Computed values

We ran HSE06 hybrid DFT on Th4N2Sb2SO (space group C222) and found that its cell volume V (Z = 2) is 453.3 Å³.